Computed values

Mg2Cd4TeSe5 (P1, no. 1) | PET-OMat-S (machine-learned potential) | cell volume (Z = 1) 359.4 Å³ | volume per atom 29.95 Å³
Ga2SeS (P-3m1, no. 164) | PET-OMAD-S+D3(BJ) (machine-learned potential) | volume of the conventional unit cell 172.4 Å³ | number of formula units Z 2
Li2GeS3 (lithium metathiogermanate) (Cmc21, no. 36) | PBEsol | unit cell volume 481.7 Å³ | number of atoms in the cell 24 | volume per atom 20.07 Å³
GdPt3 (Pm-3m, no. 221) | r²SCAN | unit cell volume 69.88 Å³ | number of formula units Z 1 | volume per atom 17.47 Å³
Ca2ScWO6 (C2/m, no. 12) | r2SCAN+U | conventional cell volume (Z = 2) 244.4 Å³ | volume per atom 12.22 Å³
In6PAs5 (R3, no. 146) | PBEsol | conventional cell volume (hexagonal axes, Z = 3) 998.5 Å³
MgSO4 (Cmcm) | MACE-MPA-0 (machine-learned potential) | unit cell volume 275.6 Å³ | number of atoms in the cell 24
Be3ZnSeTe3 (Pmm2, no. 25) | SCAN+rVV10 | volume of the unit cell (8 atoms) 177.9 Å³
InSbS4 (I-4, no. 82) | PBEsol | cell volume V (12 atoms) 326.9 Å³
InGaAlAs3 (P3m1, no. 156) | PBEsol | unit cell volume 147.3 Å³ | number of atoms in the cell 6
Al4P3As (Pm, no. 6) | PET-MAD-S 1.6+D3(BJ) (machine-learned potential) | unit cell volume 166.8 Å³ | number of formula units Z 1
TiMo3S2Se6 (P3m1, no. 156) | HSE06+D3(BJ) | volume of the unit cell 223.4 Å³ | number of atoms in the cell 12